First-principles data

We ran r2SCAN on BiSI in F-43m and found that its total spin moment per formula unit is 0.00 μB.